Simulation summary

Formula  Space group  Case  Method  Result
MgSeO4  I-4  -  HSE06+BSE  binding energy of the lowest direct exciton 2.995 eV; energy of the lowest bright exciton 4.573 eV; refractive index at 589 nm with excitons 1.576
palmierite-type Ba3V2O8  -  -0.75% uniaxial strain along [1-100]  HSE06+BSE  binding energy of the lowest direct exciton 1.957 eV; refractive index at 589 nm with excitons 2.001
triclinic RbCdYBr5Cl  P1  -1% uniaxial strain along [001]  HSE06+BSE  binding energy of the lowest direct exciton 0.971 eV; energy of the lowest bright exciton 3.676 eV; refractive index at 589 nm with excitons 1.952
cubic KAt  F-43m  -  HSE06+BSE  binding energy of the lowest direct exciton 1.079 eV; energy of the lowest bright exciton 3.073 eV; refractive index at 589 nm with excitons 1.932
rhombohedral CaBi2TiO6  R3  at 8 GPa  HSE06+BSE  binding energy of the lowest direct exciton 0.439 eV; energy of the lowest bright exciton 3.769 eV; onset of strong absorption (10 per μm) 3.617 eV; reflectance at 589 nm 21.23 %; refractive index at 589 nm 2.709
orthorhombic Sr2Ag2AsPO8  Amm2  -  HSE06+BSE  binding energy of the lowest direct exciton 0.928 eV; refractive index at 589 nm with excitons 1.894
tetragonal BaSeO4  I41/amd  on the lattice of SrSeO4  G0W0+BSE  binding energy of the lowest direct exciton 1.852 eV; refractive index at 589 nm with excitons 1.717
alpha-CF4  C2/c  at 2 GPa  HSE06+BSE  binding energy of the lowest direct exciton 3.378 eV; energy of the lowest bright exciton 9.933 eV; refractive index at 589 nm with excitons 1.380
SrHOF  P63mc  +3% shear strain between [1-100] and [11-20]  HSE06+BSE  binding energy of the lowest direct exciton 1.222 eV; energy of the lowest bright exciton 5.376 eV; refractive index at 589 nm with excitons 1.655
Mg2ZnO3  -  (001)-oriented film, about 13 Å thick ({100} on the underlying cubic axes)  HSE06+BSE  binding energy of the lowest direct exciton 0.761 eV; energy of the lowest bright exciton 3.415 eV
triclinic CH3F2NOS  P-1  -  HSE06+BSE  binding energy of the lowest direct exciton 3.072 eV; energy of the lowest bright exciton 5.319 eV; refractive index at 589 nm with excitons 1.580
wolframite-type GaTaO4  -  -1% uniaxial strain along [100]  HSE06+BSE  binding energy of the lowest direct exciton 0.508 eV; refractive index at 589 nm with excitons 2.266
rhombohedral H3SBr  R3m  +3% uniaxial strain along [1-100], other dimensions held  HSE06+BSE  binding energy of the lowest direct exciton 0.836 eV; energy of the lowest bright exciton 4.873 eV; refractive index at 589 nm with excitons 2.170
trigonal AlSiO3  P-31m  -  G0W0+BSE  binding energy of the lowest direct exciton 1.176 eV; energy of the lowest bright exciton 7.167 eV; refractive index at 589 nm with excitons 1.731
monoclinic C2H3AgClN  P21/m  at 6 GPa  G0W0+BSE  binding energy of the lowest direct exciton 0.776 eV; energy of the lowest bright exciton 4.098 eV; refractive index at 589 nm with excitons 2.066
HfZr2SnO8  P-42m  -  HSE06+BSE  binding energy of the lowest direct exciton 0.452 eV; energy of the lowest bright exciton 5.182 eV; refractive index at 589 nm with excitons 2.283